Calculated properties

According to r2SCAN+rVV10, tetragonal As4 Hg1 Mg1 Sn2 in I$\bar{4}$ has a LTC in the direction of easiest heat flow at 300 K from the phonon Boltzmann equation at the r2SCAN level of 2.50 W/m·K.
At the r2SCAN level, trigonal Mg1 O2 Zn1 in P3m1 shows a LTC in the direction of easiest heat flow at 300 K from the phonon Boltzmann equation at the r2SCAN level of 51.32 W/m·K and a κ$_{L}$(isotopically pure)/κ$_{L}$(natural) − 1 (r2SCAN, 300 K) of 8.9 %.
According to r2SCAN, rhombohedral Ba1 Sn19 Sr3 Zn4 in R3m (temperature: 300) has a LTC in the direction of easiest heat flow at 300 K from the phonon Boltzmann equation at the r2SCAN level of 0.30 W/m·K, an isotropic average of the lattice thermal conductivity tensor at 300 K without isotopic disorder (phonon Boltzmann equation, r2SCAN meta-GGA) of 0.29 W/m·K, a four-phonon contribution to the total scattering rate of heat-carrying phonons at 300 K (BTE, r2SCAN) of 30.0 %, a Λ$_{50}$ at 300 K (phonon BTE, r2SCAN) of 2.8 nm, a κ$_{L}$ along a at 300 K (BTE, r2SCAN) of 0.28 W/m·K and a κ$_{L}$ along b at 300 K (r2SCAN, phonon BTE) of 0.28 W/m·K.
At the r2SCAN level, chalcopyrite magnesium silicon phosphide in I$\bar{4}$2d shows a LTC in the direction of easiest heat flow at 300 K from the phonon Boltzmann equation at the r2SCAN level of 26.64 W/m·K.
At the r2SCAN+rVV10 level, orthorhombic In1 K3 Sb2 in Ibam (temperature: 300) shows a LTC in the direction of easiest heat flow at 300 K from the phonon Boltzmann equation at the r2SCAN level of 0.73 W/m·K, an isotropic average of the lattice thermal conductivity tensor at 300 K without isotopic disorder (phonon Boltzmann equation, r2SCAN meta-GGA) of 0.65 W/m·K, a four-phonon contribution to the total scattering rate of heat-carrying phonons at 300 K (BTE, r2SCAN) of 13.0 %, a Λ$_{50}$ at 300 K (phonon BTE, r2SCAN) of 10.0 nm, a κ$_{L}$ along a at 300 K (BTE, r2SCAN) of 0.51 W/m·K and a κ$_{L}$ along b at 300 K (r2SCAN, phonon BTE) of 0.70 W/m·K.
At the r2SCAN level, monoclinic Cu2 S3 Se1 Si1 Zn1 in Cm shows a LTC in the direction of easiest heat flow at 300 K from the phonon Boltzmann equation at the r2SCAN level of 7.33 W/m·K.
At the r2SCAN level, orthorhombic Co1 O3 Zn2 in Imm2 (temperature: 300) (remark: without scattering by spins) shows a LTC in the direction of easiest heat flow at 300 K from the phonon Boltzmann equation at the r2SCAN level of 49.89 W/m·K, an isotropic average of the lattice thermal conductivity tensor at 300 K without isotopic disorder (phonon Boltzmann equation, r2SCAN meta-GGA) of 51.20 W/m·K, a κ$_{L}$ along a at 300 K (BTE, r2SCAN) of 47.11 W/m·K, a κ$_{L}$ along b at 300 K (r2SCAN, phonon BTE) of 46.36 W/m·K and a lattice thermal conductivity along the c axis at 300 K (BTE, r2SCAN) of 49.89 W/m·K.
At the r2SCAN+rVV10 level, orthorhombic Al1 As1 Ge2 Si2 in Pmn2$_{1}$ shows a LTC in the direction of easiest heat flow at 300 K from the phonon Boltzmann equation at the r2SCAN level of 54.98 W/m·K and a relative increase in κ$_{ph}$ at T = 300 K with all elements monoisotopic (r²SCAN including dispersion forces) of 8.3 %.
According to r2SCAN, rhombohedral Al1 O3 Rh1 in R3m has a LTC in the direction of easiest heat flow at 300 K from the phonon Boltzmann equation at the r2SCAN level of 111.92 W/m·K and a lattice heat conductivity over linear thermal expansivity (λ$_{lat}$/α) at 300 K with the r2SCAN functional of 19.09 MW/m.
At the r2SCAN+rVV10 level, orthorhombic Bi1 S4 Tl1 in Pcca (temperature: 300) shows a LTC in the direction of easiest heat flow at 300 K from the phonon Boltzmann equation at the r2SCAN level of 0.96 W/m·K, an isotropic average of the lattice thermal conductivity tensor at 300 K without isotopic disorder (phonon Boltzmann equation, r2SCAN meta-GGA) of 0.77 W/m·K, a four-phonon contribution to the total scattering rate of heat-carrying phonons at 300 K (BTE, r2SCAN) of 14.0 %, a Λ$_{50}$ at 300 K (phonon BTE, r2SCAN) of 5.2 nm, a κ$_{L}$ along a at 300 K (BTE, r2SCAN) of 0.96 W/m·K and a κ$_{L}$ along b at 300 K (r2SCAN, phonon BTE) of 0.52 W/m·K.
According to r2SCAN, tetragonal As2 Cd1 Hg1 P2 in P4$_{1}$ (temperature: 300) has a LTC in the direction of easiest heat flow at 300 K from the phonon Boltzmann equation at the r2SCAN level of 1.33 W/m·K, an isotropic average of the lattice thermal conductivity tensor at 300 K without isotopic disorder (phonon Boltzmann equation, r2SCAN meta-GGA) of 1.32 W/m·K, a four-phonon contribution to the total scattering rate of heat-carrying phonons at 300 K (BTE, r2SCAN) of 14.8 %, a Λ$_{50}$ at 300 K (phonon BTE, r2SCAN) of 144.5 nm, a κ$_{L}$ along a at 300 K (BTE, r2SCAN) of 1.33 W/m·K and a κ$_{L}$ along b at 300 K (r2SCAN, phonon BTE) of 1.33 W/m·K.
According to r2SCAN, tetragonal Al1 Cu1 S4 Zn2 in I$\bar{4}$2m has a LTC in the direction of easiest heat flow at 300 K from the phonon Boltzmann equation at the r2SCAN level of 12.28 W/m·K.